{"formula": "Ir3MgSi7", "sg": "R-3c", "xc": "r2SCAN", "average Bader charge of Mg [e]": 1.69, "average Bader charge of Ir [e]": -2.05, "average Bader charge of Si [e]": 0.64}
{"formula": "Np2Co2In", "sg": "P4/mbm", "case": "(110) surface, ending in half a plane of In over Np", "xc": "r2SCAN", "surface energy [J/m^2]": 1.4}
{"formula": "PrBi2O4Br", "sg": "P4/mmm", "xc": "r2SCAN", "mean force-constant self-term for Pr [N/m]": 203, "mean force-constant self-term for Bi [N/m]": 194, "mean force-constant self-term for O [N/m]": 142, "mean force-constant self-term for Br [N/m]": 31}
{"formula": "MnH2Cl6", "sg": "C2/c", "xc": "r2SCAN+U+rVV10", "average Bader charge of Mn [e]": 1.64, "average Bader charge of H [e]": 0.36, "average Bader charge of Cl [e]": -0.39}
{"formula": "VCrMn2", "sg": "Fm-3m", "xc": "r2SCAN", "E_form [eV atom⁻¹]": -0.1}
{"formula": "CrBiCaO5", "sg": "Pbca", "xc": "r2SCAN+U", "occupation n_6s per Bi atom": 1.7, "occupied Bi 6s band centre relative to the VBM [eV]": -9.35, "occupation n_6p per Bi atom": 1.4, "occupied Bi 6p band centre relative to the VBM [eV]": -4.72, "occupation n_3d per Cr atom": 3.9, "occupied Cr 3d band centre relative to the VBM [eV]": -4.89}
{"formula": "AlIrRuY2", "sg": "Imm2", "xc": "r2SCAN", "ε1 at 633 nm": 1.5, "Im(ε) at 633 nm": 16}
{"formula": "TaBa2N3", "sg": "Cmcm", "xc": "r2SCAN shifted to the HSE06 gap", "computed energy difference ΔE (absorption onset minus band gap) [eV]": 0.59, "threshold energy for direct absorption of 10 per micrometer [eV]": 3.34, "α_dir(589 nm) [per μm]": 0.00, "ideal solar conversion efficiency of a 0.5 micron thick PV cell without phonon-assisted absorption [%]": 4.8}
{"formula": "SbH3C2O4F6", "sg": "Cc", "xc": "r2SCAN+rVV10", "E_above_hull [meV per atom]": 72, "cohesive energy per atom [eV atom⁻¹]": 4.33, "calculated density [g/cm^3]": 3.13, "formation energy E_f calculated with spin–orbit coupling (SOC) [eV atom⁻¹]": -1.709}
{"formula": "La4N2BrCl", "sg": "P-6m2", "xc": "r2SCAN", "plasma frequency ωp [eV]": 2.07, "Fermi velocity vF (rms) [×10⁵ m/s]": 4.28, "ρλ [×10⁻¹⁶ Ω m²]": 54.8, "plasma frequency along the direction where it is lowest [eV]": 0.71, "ωp,max [eV]": 2.48, "resistivity × MFP along the best axis [×10⁻¹⁶ Ω m²]": 39.1}
{"formula": "Ca8P5Cl", "sg": "I-4", "case": "T = 300 K", "xc": "r2SCAN", "lattice thermal conductivity κL [W/m·K]": 1.9, "lattice thermal conductivity without isotope scattering [W/m·K]": 1.9, "lattice thermal conductivity including grain-boundary scattering (100 nm grains) [W/m·K]": 1.6, "thermal diffusivity due to phonons [mm²/s]": 1.2, "isochoric heat capacity per unit volume [MJ/(m³ K)]": 1.61, "heat-capacity-weighted anharmonic linewidth-to-frequency ratio in percent": 2.2}
{"formula": "CeNiZn2", "sg": "Cmcm", "xc": "r2SCAN", "total magnetic moment per atom [μB/atom]": 0.0}